r²SCAN with HSE06 band edges predicts that a native Ga interstitial (Ga_i) in Ga4SnO7 (Pmn2_1) (at the chemical potential limit most favorable to the defect) (remark: further charges may be stable) has a defect formation energy at mid-gap of 1.23 eV. DFT-r2SCAN predicts that Sb at the Cu position (SbCu) in chalcopyrite copper gallium ditelluride (1/8 substitution) (remark: doubtful) has a ΔE_sub of 3.38 eV.